Calculated properties

Calculations on orthorhombic Cs<sub>3</sub>OCl (space group Pnma) with HSE06 yield a computed minimum direct band gap of 3.09 eV and a bandgap calculated with spin–orbit coupling (SOC) of 3.05 eV. Calculations on monoclinic SnSiO<sub>3</sub> (space group P2/c) with r²SCAN yield a compression modulus of 44 GPa.